Compound	Space group	Theory	Néel temperature [K]	Magnetic ordering temperature in the mean-field approximation [K]	TCW [K]	Magnon band width [meV]
NbCoCuAl	F-43m, cubic	DFT (r2SCAN)	82	126	-333	93